DFT results

## Mo2Co5NiAl4 intermetallic (I4/mmm)
HSE12s results
unit cell volume (Z = 2): 276.0 Å³